compound; space group; experiment; theory; result
SrSiO3; P2_1/c; SrSiO3 (monoclinic, C2/c): density = 3.65 g/cm³; r2SCAN; "density 3.71 g/cm³; cohesive energy 6.22 eV/atom"
HgTi3H3; Pm-3n; -; PBEsol; "density 7.73 g/cm³; states at Fermi level 0.90 per eV per atom"
TiSc3As2S2; P4/mmm; -; r2SCAN; "density 4.43 g/cm³; energy above competing phases 70 meV/atom; cohesive energy 5.25 eV/atom; states at Fermi level 0.43 per eV per atom"
Tl2MgCa; Fm-3m; -; r2SCAN; "density 7.57 g/cm³; energy above competing phases -26 meV/atom; cohesive energy 2.32 eV/atom; states at Fermi level 0.22 per eV per atom"
antifluorite Rb2S; Fm-3m; density = 2.912 g/cm³ (given as specific gravity), cohesive energy = 2.75 eV per atom (heats of formation); r2SCAN; "density 2.87 g/cm³; energy above competing phases -410 meV/atom; cohesive energy 2.70 eV/atom"
K2Si4O9; C2; K2Si4O9 (amorphous): density = 2.387 g/cm³; r2SCAN; "density 2.31 g/cm³; energy above competing phases 22 meV/atom; cohesive energy 5.90 eV/atom"
CuNb9; R-3m; -; PBEsol; "density 8.78 g/cm³; states at Fermi level 1.32 per eV per atom"
Ta2CSe2; P-3m1; -; r²SCAN+rVV10; "density 10.21 g/cm³; energy above competing phases -68 meV/atom; cohesive energy 6.83 eV/atom; states at Fermi level 0.16 per eV per atom"
PdBa2H4; P2_1/m; -; r2SCAN; "density 5.12 g/cm³; energy above competing phases 42 meV/atom; cohesive energy 3.09 eV/atom"
Bi2RbIF6; P-3m1; -; r²SCAN+rVV10; "density 6.77 g/cm³; energy above competing phases 33 meV/atom; cohesive energy 3.72 eV/atom"
KAc3P2Te2; R-3m; -; r²SCAN+rVV10; "density 6.09 g/cm³; energy above competing phases 29 meV/atom; cohesive energy 4.79 eV/atom"
AgMnF4; P21/c; -; PBE; "density 4.46 g/cm³; energy above competing phases -1 meV/atom; cohesive energy 3.82 eV/atom"
PdSeCl; P-1; -; r²SCAN+rVV10; "density 5.55 g/cm³; energy above competing phases 78 meV/atom; cohesive energy 3.30 eV/atom"
Ba2AgLiO4; P4/mmm; -; r²SCAN+rVV10; "density 5.97 g/cm³; energy above competing phases 32 meV/atom; cohesive energy 4.54 eV/atom"
rhombohedral perovskite RbGeBr3; -; -; r2SCAN; "density 3.66 g/cm³; energy above competing phases 17 meV/atom; cohesive energy 2.91 eV/atom"
Ni2NbTaB2; Pmc2_1; -; PBE; "density 10.32 g/cm³; energy above competing phases -5 meV/atom; cohesive energy 6.80 eV/atom; states at Fermi level 0.13 per eV per atom"
AuCdNaO2; C2/m; -; r²SCAN+rVV10; "density 8.52 g/cm³; energy above competing phases 19 meV/atom; cohesive energy 3.47 eV/atom"
CrAl3Fe4O12; R3; -; r²SCAN+U; density 4.79 g/cm³
Au2CaSi2; I4/mmm; -; r2SCAN; "density 8.63 g/cm³; energy above competing phases -4 meV/atom; cohesive energy 4.16 eV/atom; states at Fermi level 0.26 per eV per atom"
NiAg3F6; P2_1/c; -; r²SCAN+U; "density 6.16 g/cm³; energy above competing phases 15 meV/atom"
Ca4MnO5; I4/m; -; r²SCAN+U; density 3.72 g/cm³
InY2NaSe4; C2/m; -; r²SCAN+rVV10; "density 4.89 g/cm³; energy above competing phases 33 meV/atom; cohesive energy 4.64 eV/atom"
RbYI3; P63/mmc; -; r²SCAN+rVV10; "density 4.42 g/cm³; energy above competing phases 64 meV/atom; cohesive energy 3.43 eV/atom; states at Fermi level 0.35 per eV per atom"
AuBa2O2I; C2/m; -; r²SCAN+rVV10; "density 5.86 g/cm³; cohesive energy 4.63 eV/atom"